DFT results

KCa$_{4}$B$_{3}$O$_{9}$ (space group Ama2) / DFT-r2SCAN / maximum e$_{33}$ over all directions: 0.29 C/m² / max. longitudinal piezo coefficient d: 2.7 pC/N / highest piezoelectric d constant for shear deformation: 6.4 pC/N / magnitude of the hydrostatic piezoelectric strain constant: 0.6 pC/N / maximum longitudinal g coefficient: 16.5 mV m/N / largest squared electromechanical coupling coefficient for thickness vibration: 0.3 %
BiAuCaBa (space group F$\bar{4}$3m) / r2SCAN+rVV10 and r2SCAN / maximum e$_{33}$ over all directions: 0.39 C/m² / magnitude of the hydrostatic piezoelectric strain constant: 0.0 pC/N / largest squared electromechanical coupling coefficient for thickness vibration: 1.0 % / largest effective e$_{31}$ of a substrate-clamped film: 0.69 C/m²
Ag2B2SeS3 (space group C2) / DFT-r2SCAN / maximum e$_{33}$ over all directions: 0.26 C/m² / max. longitudinal piezo coefficient d: 6.6 pC/N / magnitude of the hydrostatic piezoelectric strain constant: 1.6 pC/N / maximum longitudinal g coefficient: 69.9 mV m/N / largest squared electromechanical coupling coefficient for thickness vibration: 0.6 % / largest effective e$_{31}$ of a substrate-clamped film: 0.43 C/m²
half-Heusler SnCoNb / DFT-r2SCAN / maximum e$_{33}$ over all directions: 1.79 C/m² / max. longitudinal piezo coefficient d: 12.5 pC/N / highest piezoelectric d constant for shear deformation: 21.6 pC/N / magnitude of the hydrostatic piezoelectric strain constant: 0.0 pC/N / maximum longitudinal g coefficient: 37.1 mV m/N / largest squared electromechanical coupling coefficient for thickness vibration: 3.8 %
TaAlMg$_{2}$N$_{4}$ (space group Pmn2$_{1}$) / DFT-r2SCAN / maximum e$_{33}$ over all directions: 1.66 C/m² / max. longitudinal piezo coefficient d: 15.3 pC/N / highest piezoelectric d constant for shear deformation: 16.9 pC/N / magnitude of the hydrostatic piezoelectric strain constant: 4.1 pC/N / maximum longitudinal g coefficient: 122 mV m/N / largest squared electromechanical coupling coefficient for thickness vibration: 13.4 %
InGeMoO$_{6}$ (space group P4$_{2}$nm) / r2SCAN+U and HSE06 / maximum e$_{33}$ over all directions: 0.51 C/m² / max. longitudinal piezo coefficient d: 2.6 pC/N / highest piezoelectric d constant for shear deformation: 7.1 pC/N / magnitude of the hydrostatic piezoelectric strain constant: 0.6 pC/N / maximum longitudinal g coefficient: 9.8 mV m/N / largest squared electromechanical coupling coefficient for thickness vibration: 0.4 %
Cu$_{2}$Sr$_{2}$TeSF$_{2}$ (space group P4mm) / DFT-r2SCAN / maximum e$_{33}$ over all directions: 0.12 C/m² / max. longitudinal piezo coefficient d: 1.5 pC/N / highest piezoelectric d constant for shear deformation: 2.1 pC/N / magnitude of the hydrostatic piezoelectric strain constant: 1.3 pC/N / maximum longitudinal g coefficient: 14.8 mV m/N / largest squared electromechanical coupling coefficient for thickness vibration: 0.2 %
YIn(PO4)2 (space group I-4m2) / DFT-r2SCAN / maximum e$_{33}$ over all directions: 0.18 C/m² / max. longitudinal piezo coefficient d: 1.2 pC/N / highest piezoelectric d constant for shear deformation: 2.8 pC/N / magnitude of the hydrostatic piezoelectric strain constant: 0.0 pC/N / maximum longitudinal g coefficient: 14.0 mV m/N / largest squared electromechanical coupling coefficient for thickness vibration: 0.1 %
Au$_{2}$BaSiS$_{4}$ (space group I222) / r2SCAN+rVV10 and r2SCAN / maximum e$_{33}$ over all directions: 0.05 C/m² / magnitude of the hydrostatic piezoelectric strain constant: 0.0 pC/N / largest squared electromechanical coupling coefficient for thickness vibration: 0.1 % / maximum thickness-shear electromechanical coupling coefficient k²: 1.0 % / largest effective e$_{31}$ of a substrate-clamped film: 0.18 C/m² / largest energy harvesting figure of merit e$_{31}$,f²/ε: 0.31 GPa
BaInAlF6 (space group P3m1) / DFT-r2SCAN / maximum e$_{33}$ over all directions: 1.45 C/m² / max. longitudinal piezo coefficient d: 26.6 pC/N / highest piezoelectric d constant for shear deformation: 51.7 pC/N / magnitude of the hydrostatic piezoelectric strain constant: 25.9 pC/N / maximum longitudinal g coefficient: 136 mV m/N / largest squared electromechanical coupling coefficient for thickness vibration: 19.5 %
MgY$_{2}$S$_{4}$ (space group Cmc2$_{1}$) / DFT-r2SCAN / maximum e$_{33}$ over all directions: 0.18 C/m² / max. longitudinal piezo coefficient d: 1.3 pC/N / highest piezoelectric d constant for shear deformation: 3.1 pC/N / magnitude of the hydrostatic piezoelectric strain constant: 2.0 pC/N / maximum longitudinal g coefficient: 8.6 mV m/N / largest squared electromechanical coupling coefficient for thickness vibration: 0.2 %
BeSiSb$_{2}$ (space group I$\bar{4}$2d) / r2SCAN+rVV10 and r2SCAN / maximum e$_{33}$ over all directions: 0.10 C/m² / max. longitudinal piezo coefficient d: 0.9 pC/N / highest piezoelectric d constant for shear deformation: 1.6 pC/N / magnitude of the hydrostatic piezoelectric strain constant: 0.0 pC/N / maximum longitudinal g coefficient: 8.2 mV m/N / largest squared electromechanical coupling coefficient for thickness vibration: 0.1 %
SnZnBaS$_{4}$ (space group Fdd2) / r2SCAN+rVV10 and r2SCAN / maximum e$_{33}$ over all directions: 0.03 C/m² / max. longitudinal piezo coefficient d: 0.6 pC/N / highest piezoelectric d constant for shear deformation: 1.9 pC/N / magnitude of the hydrostatic piezoelectric strain constant: 0.2 pC/N / maximum longitudinal g coefficient: 7.8 mV m/N / largest squared electromechanical coupling coefficient for thickness vibration: 0.0 %
HgBaS$_{2}$ (space group Pmc2$_{1}$) / r2SCAN+rVV10 and r2SCAN / maximum e$_{33}$ over all directions: 0.52 C/m² / max. longitudinal piezo coefficient d: 13.2 pC/N / highest piezoelectric d constant for shear deformation: 26.7 pC/N / magnitude of the hydrostatic piezoelectric strain constant: 4.4 pC/N / maximum longitudinal g coefficient: 90.4 mV m/N / largest squared electromechanical coupling coefficient for thickness vibration: 3.0 %
Cu$_{2}$SrGeSe$_{4}$ (space group Ama2) / DFT-r2SCAN / maximum e$_{33}$ over all directions: 0.13 C/m² / max. longitudinal piezo coefficient d: 2.9 pC/N / highest piezoelectric d constant for shear deformation: 10.0 pC/N / magnitude of the hydrostatic piezoelectric strain constant: 1.9 pC/N / maximum longitudinal g coefficient: 27.6 mV m/N / largest squared electromechanical coupling coefficient for thickness vibration: 0.2 %
Ga5P3Te2S (space group Pmm2) / DFT-r2SCAN / maximum e$_{33}$ over all directions: 0.25 C/m² / max. longitudinal piezo coefficient d: 2.3 pC/N / highest piezoelectric d constant for shear deformation: 5.0 pC/N / magnitude of the hydrostatic piezoelectric strain constant: 1.8 pC/N / maximum longitudinal g coefficient: 21.3 mV m/N / largest squared electromechanical coupling coefficient for thickness vibration: 0.5 %
TaRuZnO$_{6}$ (space group P4$_{2}$nm) / r2SCAN and HSE06 / maximum e$_{33}$ over all directions: 0.61 C/m² / max. longitudinal piezo coefficient d: 3.4 pC/N / highest piezoelectric d constant for shear deformation: 6.2 pC/N / magnitude of the hydrostatic piezoelectric strain constant: 2.5 pC/N / maximum longitudinal g coefficient: 11.2 mV m/N / largest squared electromechanical coupling coefficient for thickness vibration: 0.4 %
MnCu$_{2}$SiTe$_{4}$ (space group I$\bar{4}$2m) / r2SCAN+rVV10 and PBEsol+U / maximum e$_{33}$ over all directions: 0.05 C/m² / max. longitudinal piezo coefficient d: 0.8 pC/N / highest piezoelectric d constant for shear deformation: 1.7 pC/N / magnitude of the hydrostatic piezoelectric strain constant: 0.0 pC/N / maximum longitudinal g coefficient: 7.3 mV m/N / largest squared electromechanical coupling coefficient for thickness vibration: 0.0 %
ordered AlSb$_{0.25}$As$_{0.75}$ (space group P$\bar{4}$3m) / r2SCAN+rVV10 and r2SCAN / maximum e$_{33}$ over all directions: 0.08 C/m² / max. longitudinal piezo coefficient d: 0.8 pC/N / highest piezoelectric d constant for shear deformation: 1.3 pC/N / magnitude of the hydrostatic piezoelectric strain constant: 0.0 pC/N / maximum longitudinal g coefficient: 8.2 mV m/N / largest squared electromechanical coupling coefficient for thickness vibration: 0.0 %
HfNbO4 (space group I41md) / PBEsol+U / maximum e$_{33}$ over all directions: 0.21 C/m² / max. longitudinal piezo coefficient d: 0.7 pC/N / highest piezoelectric d constant for shear deformation: 1.4 pC/N / magnitude of the hydrostatic piezoelectric strain constant: 0.8 pC/N / maximum longitudinal g coefficient: 2.4 mV m/N / largest squared electromechanical coupling coefficient for thickness vibration: 0.0 %
MgSiAsP (space group I2$_{1}$2$_{1}$2$_{1}$) / DFT-r2SCAN / maximum e$_{33}$ over all directions: 0.19 C/m² / max. longitudinal piezo coefficient d: 2.1 pC/N / highest piezoelectric d constant for shear deformation: 6.2 pC/N / magnitude of the hydrostatic piezoelectric strain constant: 0.0 pC/N / maximum longitudinal g coefficient: 22.3 mV m/N / largest squared electromechanical coupling coefficient for thickness vibration: 0.3 %
YAs$_{3}$O$_{9}$ (space group Cc) / DFT-r2SCAN / maximum e$_{33}$ over all directions: 0.24 C/m² / max. longitudinal piezo coefficient d: 6.1 pC/N / highest piezoelectric d constant for shear deformation: 10.2 pC/N / magnitude of the hydrostatic piezoelectric strain constant: 4.4 pC/N / maximum longitudinal g coefficient: 107 mV m/N / largest squared electromechanical coupling coefficient for thickness vibration: 1.6 %
Ba3Ca3As4P2 (space group P-62m) / r2SCAN+rVV10 and r2SCAN / maximum e$_{33}$ over all directions: 0.26 C/m² / max. longitudinal piezo coefficient d: 6.4 pC/N / highest piezoelectric d constant for shear deformation: 12.8 pC/N / magnitude of the hydrostatic piezoelectric strain constant: 0.0 pC/N / maximum longitudinal g coefficient: 65.2 mV m/N / largest squared electromechanical coupling coefficient for thickness vibration: 1.0 %
MgMnO$_{5}$P (space group Cc) / r2SCAN+U and HSE06 / maximum e$_{33}$ over all directions: 0.97 C/m² / max. longitudinal piezo coefficient d: 5.4 pC/N / highest piezoelectric d constant for shear deformation: 9.3 pC/N / magnitude of the hydrostatic piezoelectric strain constant: 5.1 pC/N / maximum longitudinal g coefficient: 56.5 mV m/N / largest squared electromechanical coupling coefficient for thickness vibration: 4.7 %